Computed values

CuAl3 [Pnma] / r2SCAN / mean atoms-in-molecules (AIM) basin volume for Cu: 25.8 Å³ / mean atoms-in-molecules (AIM) basin volume for Al: 11.6 Å³
Li$_3$SbSe$_4$ [I$\bar{4}$2m, tetragonal], 121Sb Mössbauer effect / r2SCAN+rVV10 / Sb Mössbauer isomer shift with respect to InSb: 1.48 mm/s / quadrupolar coupling constant at the Sb nucleus: -0.19 mm/s / electric field gradient V$_{zz}$ at Sb: 0.44 ×10²¹ V/m² / Sb quadrupolar asymmetry parameter η$_Q$: 0.00
SiGe7 [R3] / Tersoff (force field) / volume per atom: 21 Å3/atom
interface between zirconium nitride and 3C-SiC(110) / r2SCAN with HSE06 band edges (remark: this method failed its lab check) / electron barrier height: 0.51 eV / hole barrier height: 1.71 eV